Na2FeN2 (Ibam) | r²SCAN | formation energy relative to the convex hull 0.0 meV/atom | crystal binding energy relative to isolated atoms 3.45 eV atom⁻¹ | DOS at EF 0.09 per eV per atom | unrenormalized Sommerfeld coefficient γ0 1.10 mJ/(mol K²) | volumetric mass density 3.34 g/cm3
BaMgCoGa2 (P4/mmm) | r²SCAN | formation energy relative to the convex hull 117 meV/atom | crystal binding energy relative to isolated atoms 3.08 eV atom⁻¹ | DOS at EF 0.26 per eV per atom | unrenormalized Sommerfeld coefficient γ0 3.10 mJ/(mol K²) | volumetric mass density 5.50 g/cm3
FePd2Au (P4/mmm) | r²SCAN | formation energy relative to the convex hull 0.0 meV/atom | crystal binding energy relative to isolated atoms 4.23 eV atom⁻¹ | DOS at EF 0.38 per eV per atom | unrenormalized Sommerfeld coefficient γ0 3.64 mJ/(mol K²) | volumetric mass density 12.8 g/cm3 | formation energy per atom including spin-orbit coupling -0.159 eV atom⁻¹
Y2AuIn (Amm2) | r²SCAN | formation energy relative to the convex hull 45 meV/atom | crystal binding energy relative to isolated atoms 4.27 eV atom⁻¹ | DOS at EF 0.63 per eV per atom | unrenormalized Sommerfeld coefficient γ0 5.92 mJ/(mol K²) | volumetric mass density 7.89 g/cm3 | formation energy per atom including spin-orbit coupling -0.770 eV atom⁻¹